compound  symmetry  method  vacuum work function [eV]
(001) TaPt2 surface  Cmcm, no. 63  r2SCAN  4.96
(001) ZrPdGe surface  Pnma, no. 62  r2SCAN  4.23